Calculated properties

Ca3MnCuO5 in Imm2
functional: DFT-PBEsol
remark: another spin order may be lower
net moment per formula unit: 3.70 μB

Y6Al2N in Fm-3m
functional: DFT-r2SCAN
magnetic moment: 0.00 μB per formula unit

W2SeS3 in P-3m1
functional: r2SCAN+rVV10
total spin moment per formula unit: 0.00 μB

NaFe3F10 in I-42m
functional: PBE+U
total spin moment: 0.00 μB per formula unit

AgCr3O2F6 in P2_1/c
functional: DFT-r2SCAN
remark: another spin order may be lower
total magnetic moment: 3.0 μB per formula unit

Cs2Mg8SbAs5 in P4/mmm
functional: DFT-r2SCAN
total spin moment per formula unit: 0.00 μB

BiFeSb14Te24 in Cm
functional: r2SCAN+rVV10
net moment per formula unit: 0.00 μB

Fe4Pt3Pd in Cmmm
functional: DFT-PBE
remark: another spin order may be lower
net magnetic moment: 13.14 μB/formula unit

LiAg3Ta12O32 in P222
functional: DFT-HSE06
magnetic moment per formula unit: 0.00 μB

HfPtBe in P6_3/mmc
functional: DFT-r2SCAN
net magnetic moment per f.u.: 0.00 μ_B

Y3ONS2 in C2/m
functional: DFT-r2SCAN
net magnetic moment: 0.00 μB/formula unit

Y7Ru2Te2 in Imm2
functional: DFT-r2SCAN
net magnetisation: 1.67 μB per formula unit

CdCl2-type NiI2
functional: r2SCAN+rVV10
total magnetic moment: 0.00 μB/formula unit

CsNbBr6 in R-3
functional: DFT-PBE
net moment: 0.00 μB/formula unit

Hf6Co16Ge7 in Fm-3m
functional: DFT-PBE
net magnetic moment: 0.00 μB/formula unit

AgZrO3 in P2_1
functional: DFT-r2SCAN
net moment per formula unit: 0.00 μB